| Crystal | Space group | Method | Volume [Å³/atom] |
|---|---|---|---|
| potassium lithium tungsten oxide (KLiWO4) | P63 | PBE | 18.6 |